First-principles data

According to r²SCAN, monoclinic BaEr2Si3O10 (P21/m) has a nearest neighbours (Si–O) of 1.60 Å, a nearest neighbours (Er–O) of 2.18 Å and a nearest neighbours (Ba–O) of 2.70 Å.

At the r²SCAN level, Hf4Ti2Al3N3 (C2/c) shows a nearest neighbours (Ti–N) of 2.13 Å, a nearest neighbours (Hf–N) of 2.21 Å and a nearest neighbours (Al–Al) of 2.86 Å.